{"formula": "InAl2N3", "sg": "Cmc21", "xc": "r²SCAN", "isochoric heat capacity CV at T = 50 K [J/(mol K)]": 10.2, "isochoric heat capacity CV at T = 100 K [J/(mol K)]": 30.0, "isochoric heat capacity CV at T = 200 K [J/(mol K)]": 69.6, "isochoric heat capacity CV at T = 298 K [J/(mol K)]": 98.4, "isochoric heat capacity CV at T = 600 K [J/(mol K)]": 132.6, "isochoric heat capacity CV at T = 1000 K [J/(mol K)]": 143.4}
{"formula": "wurtzite InAs", "xc": "r²SCAN", "lowest optical-branch frequency at the BZ center (negative for an imaginary mode) [cm⁻¹]": 41.94, "linear thermal expansivity normal to the c-axis at 300 K [×10⁻⁶ K⁻¹]": 5.076, "linear thermal expansivity along c at 300 K [×10⁻⁶ K⁻¹]": 5.560, "Grüneisen parameter at 300 K": 0.658, "isobaric heat capacity at 300 K [J/(mol K)]": 47.66, "absolute entropy at 298.15 K [J/(mol K)]": 77.02, "measured": "InAs (F-43m): linear thermal expansion coefficient 5.3 10⁻⁶/K (298 K), Grüneisen parameter 0.57 (high-temperature value, thermal expansion), heat capacity 48.4 J/(mol K) (298 K), standard entropy 75.7 J/(mol K) (single crystal, 298 K)"}
{"formula": "MoWNbS6", "sg": "P3m1", "case": "-3% uniaxial deformation along [11-20]", "xc": "PBEsol+DMFT", "remark": "doubtful: differences from other cells or methods may come from unequal k-meshes, smearings or other settings", "linear specific heat coefficient γ [mJ/(mol K²)]": 6.741}
{"formula": "CoGeO3", "sg": "C2/c", "xc": "r2SCAN+U", "vib. entropy (50 K) [J/(mol K)]": 4.0, "vib. entropy (100 K) [J/(mol K)]": 20.0, "vib. entropy (200 K) [J/(mol K)]": 57.5, "vib. entropy (298 K) [J/(mol K)]": 90.5, "vib. entropy (600 K) [J/(mol K)]": 163.5, "vib. entropy (1000 K) [J/(mol K)]": 224.0}